URuGa in P-62m | r²SCAN | reflectance (450 nm) 54 % | reflectance (550 nm) 55 % | reflectance (633 nm) 57 % | reflectance (650 nm) 57 %